Simulation summary

Within DFT-r2SCAN, Fe1 Hf1 Rh4 Zn2 [P4/mmm] is found to have an unscreened Drude plasma frequency ħω_p of 3.38 eV, a lowest principal unscreened plasma frequency of 2.87 eV, a lowest plasmon energy ħω_pl of 14.05 eV, a solar absorptance at zero transmittance of 44 %, a visible transmittance T<sub>vis</sub> at a film thickness of 10 nm of 19 % and a hyperbolic spectral bandwidth Δ(ħω) of 0.00 eV.

Within DFT-HSE06, Pt2 Si2 Sn1 [P6<sub>3</sub>/mmc] is found to have a DOS within ~0.2 eV of E<sub>F</sub> of 0.234 states/eV per atom.

Ba8 Bi4 O17 [P1] was studied in DFT-r2SCAN (remark: signs depend on the cell's orientation), where its piezoelectric constant e<sub>31</sub> equals 0.09 C/m2, its piezoelectric constant e<sub>32</sub> equals -0.13 C/m2, its piezoelectric constant e<sub>33</sub> equals 0.44 C/m2, its piezoelectric constant e<sub>34</sub> equals -0.05 C/m2, its piezoelectric constant e<sub>35</sub> equals -0.08 C/m2 and its piezoelectric constant e<sub>36</sub> equals -0.14 C/m2.

C<sub>32</sub>H<sub>30</sub>N<sub>10</sub>O<sub>4</sub>S<sub>2</sub> [P-1] was studied in DFT-HSE06, where its calculated band gap equals 2.99 eV.

Within r2SCAN+rVV10, the (103) surface of Eu4As2O [I4/mmm] (ending in half a plane of Eu over As) is found to have a site-projected magnetic moment of the outermost Eu atoms of 6.79 Bohr magnetons.

MgB3C2N [C2/c] was studied in DFT-r2SCAN, where its incompressibility equals 153 GPa.

Within DFT-r2SCAN, Mg1 Pt4 Sc2 Zn1 [R-3m] is found to have a ħω_p of 6.84 eV, a square root of the mean-square Fermi velocity of 8.12 ×10⁵ m/s, a bulk resistivity × electron mean free path of 8.83 ×10⁻¹⁶ Ω m², a minimum plasma frequency of 6.83 eV, a maximum plasma frequency of 6.85 eV and a ρλ product along the best axis of 8.80 ×10⁻¹⁶ Ω m².

Within DFT-r2SCAN, Ag2PbF4 [I41/amd] is found to have a conduction-band effective mass of 1.50 m_0.

Within r2SCAN+rVV10, Cl2 N3 S2 V1 [P-1] is found to have a calculated direct gap E<sub>g</sub>^dir of 1.00 eV.

Ba5 Pu1 S6 [C2/m] was studied in r2SCAN+rVV10, where its calculated band gap equals 0.00 eV.

Within r2SCAN+rVV10, SnTaS3 [P-1] is found to have a shear modulus μ of 16 GPa and an E of 42 GPa.

Ba2TeO5 [C2] was studied in DFT-r2SCAN, where its elastic tensor component C<sub>46</sub> equals -3.5 GPa.